Computed values

Crystal  Space group  Functional  Softest optical mode frequency at q = 0 (negative if unstable) [cm-1]
TaAu2Cu  P4mm, tetragonal  EAM (force field)  58.27